Calculated properties

## AsTeS2 (P1)
r²SCAN+rVV10 results
CBM effective mass: 0.38 m₀